Simulation summary

WRuIr2 [Cmcm] by DFT (r2SCAN) -> N(E$_F$) 0.39 per eV per atom
As1 Mn2 P1 [Pmmn] by DFT (r2SCAN) -> N(E$_F$) 0.45 per eV per atom
Ga1 Pd4 Sb3 Sr2 [P$\bar{4}$m2] by DFT (r2SCAN) -> N(E$_F$) 0.53 per eV per atom
CrPt2Au [P4/mmm] by DFT (r2SCAN) -> N(E$_F$) 0.56 per eV per atom